Zr5Ge2As2 (Cmce, No. 64); DFT (r2SCAN); ρλ figure of merit along the worst transport axis: 53.3 ×10⁻¹⁶ Ω m²
ordered PbS0.6Se0.4 (R-3m, No. 166); hybrid DFT (HSE06); calculated min. direct gap: 0.797 eV